Compound  Case  Theory  Remark  Result
a-WO (atomic ratio W:O = 25:75)  H on the O site, site-averaged  r2SCAN meta-GGA  the same calculation in HSE06 failed its lab check; a learned potential made the glass  transition level above valence band (+1/0) 2.55 eV; transition level above valence band (0/-1) 2.76 eV; transition level above valence band (+1/-1) 2.66 eV
β-sodium gallate  H at an interstitial site  HSE06 hybrid DFT  -  transition level above valence band (+1/-1) 4.28 eV; transition level below conduction band (+1/-1) 0.38 eV